At the HSE06 level, Cu2O(NO3)F (Fdd2, orthorhombic) shows a calculated least direct gap of 3.65 eV. At the r2SCAN and r2SCAN+rVV10 level, zinc-blende CdTe (F-43m) (remark: signs depend on the cell's orientation) shows an electrons' part of the Pockels coefficient (r41) of -4.96 pm/V.